Formula  Space group  Theory  Remark  Result
monoclinic NiAl5  C2/m  r²SCAN-L  -  unit cell volume 172.6 Å³; number of formula units Z 2
tetragonal YSeF (yttrium fluoroselenide)  P4/nmm  r2SCAN  -  unit cell volume 106.3 Å³; number of formula units Z 2
NbAu2  P6/mmm  LAK  -  unit cell volume 54.25 Å³; number of formula units Z 1
rhombohedral Ca2AsI  R-3m  r²SCAN+rVV10  -  unit cell volume (hexagonal axes, 12 atoms) 365.0 Å³
monoclinic LaCu2F6  C2/m  PBEsol  -  unit cell volume (Z = 2) 265.0 Å³
monoclinic InSn2Sb3  Cm  PBEsol  -  unit cell volume (24 atoms) 818.9 Å³
hexagonal Sc4InSiC2  P-6m2  r2SCAN  -  unit cell volume (Z = 1) 139.8 Å³
LiSi2BO6  P21  r2SCAN  -  unit cell volume (Z = 8) 877.6 Å³; volume per atom 10.97 Å³
orthorhombic TaRu2  Pnma  r2SCAN  -  unit cell volume (12 atoms) 180.2 Å³
trigonal SrCa2P2  P-3m1  PBEsol  doubtful: it relaxed to a cell whose proportions differ from the given one's by over 8%  unit cell volume 138.9 Å³; number of atoms in the cell 5; volume per atom 27.77 Å³
monoclinic LaLuH2O2S2  Pm  MACE-MPA-0 (machine-learned potential)  -  unit cell volume 132.7 Å³; number of atoms in the cell 8
orthorhombic YZrS3  Pnma  r2SCAN  -  unit cell volume 400.8 Å³; number of formula units Z 4
monoclinic AgCuGa2Se2Te2  C2  HISS  -  unit cell volume 415.7 Å³; number of atoms in the cell 16; volume per atom 25.98 Å³
tetragonal KLaTi2O6  P4/mmm  PBEsol  -  unit cell volume (Z = 1) 117.9 Å³
Co4Al3Ge  P4/mmm  PBEsol  -  unit cell volume (Z = 1) 91.09 Å³
monoclinic In5S7  C2/m  r2SCAN  -  unit cell volume 548.6 Å³; number of atoms in the cell 24
trigonal WCo2  P-3m1  PBEsol  -  unit cell volume 37.20 Å³; number of atoms in the cell 3
trigonal GaAl2  P-3m1  BLYP  -  unit cell volume 56.23 Å³; number of atoms in the cell 3; volume per atom 18.74 Å³
monoclinic TaVO5  P2_1/m  PET-OMAD-S+D3(BJ) (machine-learned potential)  -  unit cell volume 177.2 Å³; number of atoms in the cell 14; volume per atom 12.66 Å³
cubic HfZrPtCo  F-43m  MS0  -  unit cell volume 276.8 Å³; number of atoms in the cell 16
cubic HfTaRe2  Fm-3m  r2SCAN  -  unit cell volume 267.4 Å³; number of formula units Z 4; volume per atom 16.71 Å³
K3Bi2PS6  P-3m1  PBE  -  unit cell volume (Z = 1) 310.5 Å³
MgZr3C  Pm-3m  PET-MAD-S 1.6 (machine-learned potential)  -  unit cell volume (5 atoms) 96.72 Å³
Ba3Ti3O8  C2/m  r2SCAN  -  unit cell volume 391.2 Å³; number of atoms in the cell 28
orthorhombic ScCu2  Imma  PET-OMat-S (machine-learned potential)  -  unit cell volume 186.9 Å³; number of formula units Z 4
trigonal Sb2AlP3  P-3m1  PET-OMat-S (machine-learned potential)  -  unit cell volume 121.9 Å³; number of atoms in the cell 6
Cu2GaBS4  I-42m  MACE-MPA-0 (machine-learned potential)  -  unit cell volume 265.6 Å³; number of atoms in the cell 16; volume per atom 16.60 Å³
monoclinic MnSiO3 (manganese metasilicate)  C2/c  r2SCAN  -  unit cell volume (40 atoms) 462.8 Å³
hexagonal Cs3AgO  P6_3/mmc  PBEsol  -  unit cell volume 385.5 Å³; number of atoms in the cell 10
tetragonal SrGaO  P4/nmm  r2SCAN  -  unit cell volume (12 atoms) 218.4 Å³; volume per atom 18.20 Å³
rhombohedral SnSi4  R-3m  PET-OMAD-S (machine-learned potential)  -  unit cell volume (hexagonal axes) 677.6 Å³; number of formula units Z 6
monoclinic Hf3CN2  C2/m  PBE  -  unit cell volume (12 atoms) 143.6 Å³; volume per atom 11.96 Å³